Calculated properties

| Crystal | Symmetry | Theory | Remark | Result |
|---|---|---|---|---|
| Ir2AsO5 | Pnma | r²SCAN+rVV10 | - | magnetic moment 0.00 μB per formula unit |
| Ni₂PdCo₂ | R3̄m, #166 | DFT (r2SCAN) | another spin order may be lower | total magnetic moment 5.61 μB per formula unit |
| Hf2FeZn3 | R-3m | DFT-PBEsol | - | total magnetic moment per formula unit 0.00 Bohr magnetons |
| Cd₂LaNaTe₂S₂ | R3̄m, #166 | r²SCAN+rVV10 | - | net moment 0.00 μB/formula unit |
| NaPb2MoF8 | P2/m | r²SCAN+U | - | total spin moment 0.00 μB/formula unit |
| Ti4C3N | Cmmm | DFT (r2SCAN) | - | total magnetic moment 0.00 μB per formula unit |
| Pd₂Ba₃As₃ | Cmcm, #63 | r²SCAN+rVV10 | - | net magnetic moment 0.00 μB/formula unit |
| IrReMo₆ | Pm3̄, #200 | DFT (r2SCAN) | - | magnetic moment per formula unit 0.00 μB |
| Sr2NiNbO6 | I4/mmm | DFT (r2SCAN) | - | net magnetic moment 0.00 μB/formula unit |
| SnNiMg₄ | Immm, #71 | DFT (r2SCAN) | - | total magnetic moment per formula unit 0.00 μB |
| Ti₃Li₅O₈ | R3̄m, #166 | r²SCAN+U | the magnetic order is undecided | magnetic moment 0.00 μB/formula unit |
| FeAs₂O₇ | C2, #5 | r²SCAN+U | the magnetic order is undecided | net moment per formula unit 4.0 μB |
| Os3C4O4Br8 | P-1 | r²SCAN+rVV10 | - | total magnetic moment 0.00 μB/formula unit |
| MoO₂ | Pm, #6 | DFT-PBEsol | - | magnetic moment per formula unit 0.00 μB |
| BaLaO2 | R-3m | r²SCAN+rVV10 | - | total spin moment per formula unit 0.00 μB |
| InNiTlI₆ | P312, #149 | r²SCAN+U+rVV10 | - | magnetic moment 0.00 μB per formula unit |
| CuCdSe₂O₆ | P2₁/c, #14 | rev-vdW-DF2 | in its own antiferromagnetic order | total magnetic moment 0.00 μB per formula unit |
| FeMnSi | Pnma, #62 | DFT (r2SCAN) | - | total spin moment 5.0 μB/formula unit |
| RhY₈Se₇ | Cmmm, #65 | DFT (r2SCAN) | - | total spin moment 0.00 μB per formula unit |
| MnLi₅N₄ | P4̄2m, #111 | DFT (r2SCAN) | - | total magnetic moment per formula unit 0.00 μB |
| FeNi5 | Cmmm | vdW-DF-C09 | - | total spin moment per formula unit 5.89 μB |
| Ru₂PtO₆ | P3̄m1, #164 | DFT (r2SCAN) | - | total magnetic moment per formula unit 0.00 μB |
| cubic perovskite RuSrO₃ | - | DFT-PBEsol | - | net magnetic moment 1.42 μB/formula unit |
| Cr₂Si | Cmcm, #63 | DFT (r2SCAN) | - | magnetic moment 0.00 μB per formula unit |